Cu2HgGeTe2S2 in Pmn21
functional: PET-OMAD-S+D3(BJ) (machine-learned potential)
cell volume: 364.6 Å³
number of formula units Z: 2

orthorhombic W in Cccm
functional: PET-OMat-S (machine-learned potential)
conventional cell volume (12 atoms): 198.7 Å³

Heusler Pd₂ZrAl in Fm-3m
functional: LDA
unit cell volume (Z = 4): 253.9 Å³

hcp Tc
functional: PBEsol
conventional cell volume: 27.93 Å³
number of atoms in the cell: 2

triclinic C₃₆H₃₀Se₆ in P-1
functional: r2SCAN+D3(BJ)
volume of the conventional unit cell (72 atoms): 797.0 Å³

cubic Cr₆InSi in Pm-3
functional: r2SCAN
conventional cell volume (Z = 1): 99.83 Å³
volume per atom: 12.48 Å³

C54 TiSi2 in Fddd
functional: HSE06
unit-cell volume: 332.7 Å³
number of atoms in the cell: 24
volume per atom: 13.86 Å³

monoclinic MoO₂ in Pm
functional: PBEsol
volume of the unit cell: 262.4 Å³
number of formula units Z: 6

monoclinic Cs₂CuSb in C2/m
functional: r2SCAN
volume of the conventional unit cell (32 atoms): 1348 Å³

tetragonal La₃PH₄S in I4mm
functional: r2SCAN
unit cell volume: 315.9 Å³
number of atoms in the cell: 18

monoclinic Sr₂HfMoN₄ in C2/m
functional: revPBE
unit cell volume: 221.3 Å³
number of formula units Z: 2

orthorhombic WRh in Pmma
functional: PBEsol
unit cell volume (Z = 2): 57.82 Å³

rhombohedral InGaMgO₄ in R3m
functional: MACE-MPA-0 (machine-learned potential)
cell volume V (hexagonal axes, Z = 3): 253.6 Å³
volume per atom: 12.08 Å³

K2FeGe3Se8 in P21
functional: r2SCAN
unit cell volume: 1659 Å³
number of formula units Z: 4

tetragonal Co₃SnSi in P4/nmm
functional: r2SCAN
unit cell volume: 1106 Å³
number of atoms in the cell: 80
volume per atom: 13.83 Å³

α′-Ga₂S₃ in Cc
functional: r2SCAN
volume of the conventional unit cell: 439.4 Å³
number of formula units Z: 4